Within r²SCAN+rVV10, K3Y2PuS6 (space group C2/m) is found to have a field gradient Vzz (Y) of 2.01 ×10²¹ V/m² and a field gradient's asymmetry (Y) of 0.01.
VO$_2$(A) (space group P4/ncc, #130) was studied in r²SCAN+U, where its field gradient Vzz (V) equals 6.51 ×10²¹ V/m², its field gradient's asymmetry (V) equals 0.17, its quadrupole coupling size (V) equals 8.19 MHz and its highest NQR line (V) equals 1.75 MHz.
LaWO$_4$Br (space group C2/m, #12) was studied in r²SCAN, where its field gradient Vzz (La) equals 3.72 ×10²¹ V/m², its field gradient's asymmetry (La) equals 0.42, its quadrupole coupling size (La) equals 18.6 MHz, its highest NQR line (La) equals 3.90 MHz, its field gradient Vzz (W) equals 17.4 ×10²¹ V/m² and its field gradient's asymmetry (W) equals 0.30.
Within r²SCAN+rVV10, YCuTe2 (space group P-421m) is found to have a field gradient Vzz (Te) of 16.3 ×10²¹ V/m² and a field gradient's asymmetry (Te) of 0.85.
Within r²SCAN, Hf$_2$ZrC$_2$ (space group R$\bar{3}$m, #166) is found to have a field gradient Vzz (Hf) of 4.87 ×10²¹ V/m², a field gradient's asymmetry (Hf) of 0.00, a quadrupole coupling size (Hf) of 397 MHz, a highest NQR line (Hf) of 85.1 MHz, a field gradient Vzz (Zr) of -0.36 ×10²¹ V/m² and a field gradient's asymmetry (Zr) of 0.00.
Ca$_4$Pt$_7$Ge$_6$ (space group Im$\bar{3}$m, #229) was studied in r²SCAN, where its field gradient Vzz (Ca) equals 5.28 ×10²¹ V/m², its field gradient's asymmetry (Ca) equals 0.00, its quadrupole coupling size (Ca) equals 5.21 MHz, its highest NQR line (Ca) equals 1.12 MHz, its field gradient Vzz (Ge) equals 2.05 ×10²¹ V/m² and its field gradient's asymmetry (Ge) equals 0.00.
Within r²SCAN, Ca$_2$MgCu$_4$Si$_3$ (space group P$\bar{4}$m2, #115) is found to have a field gradient Vzz (Ca) of 1.35 ×10²¹ V/m², a field gradient's asymmetry (Ca) of 0.24, a quadrupole coupling size (Ca) of 1.34 MHz, a highest NQR line (Ca) of 0.285 MHz, a field gradient Vzz (Mg) of 0.94 ×10²¹ V/m² and a field gradient's asymmetry (Mg) of 0.00.
Sr$_6$N$_3$ClF$_2$ (space group P$\bar{3}$m1, #164) was studied in r²SCAN, where its field gradient Vzz (Cl) equals 2.28 ×10²¹ V/m², its field gradient's asymmetry (Cl) equals 0.00, its quadrupole coupling size (Cl) equals 4.50 MHz, its highest NQR line (Cl) equals 2.25 MHz, its field gradient Vzz (F) equals -1.12 ×10²¹ V/m² and its field gradient's asymmetry (F) equals 0.00.
Rb$_2$Rh$_2$NpS$_6$ (space group C2/m, #12) was studied in r²SCAN, where its field gradient Vzz (Rb) equals -9.32 ×10²¹ V/m², its field gradient's asymmetry (Rb) equals 0.17, its quadrupole coupling size (Rb) equals 30.1 MHz, its highest NQR line (Rb) equals 15.1 MHz, its field gradient Vzz (Rh) equals -0.91 ×10²¹ V/m² and its field gradient's asymmetry (Rh) equals 0.69.
C$_{12}$H$_{10}$CdN$_2$O$_8$ (space group P2/c, #13) was studied in r²SCAN+rVV10, where its field gradient Vzz (N) equals 3.60 ×10²¹ V/m², its field gradient's asymmetry (N) equals 0.27, its quadrupole coupling size (N) equals 1.78 MHz, its highest NQR line (N) equals 1.46 MHz, its field gradient Vzz (Cd) equals 2.80 ×10²¹ V/m² and its field gradient's asymmetry (Cd) equals 1.
YCu2As2O4Te2 (space group C2/m) was studied in r²SCAN, where its field gradient Vzz (As) equals -26.6 ×10²¹ V/m², its field gradient's asymmetry (As) equals 0.64, its quadrupole coupling size (As) equals 200 MHz, its highest NQR line (As) equals 107 MHz, its field gradient Vzz (O) equals 8.11 ×10²¹ V/m² and its field gradient's asymmetry (O) equals 0.51.
CoPt$_2$ (space group P$\bar{3}$m1, #164) was studied in r²SCAN, where its field gradient Vzz (Co) equals 2.77 ×10²¹ V/m², its field gradient's asymmetry (Co) equals 0.00, its quadrupole coupling size (Co) equals 28.1 MHz and its highest NQR line (Co) equals 6.03 MHz.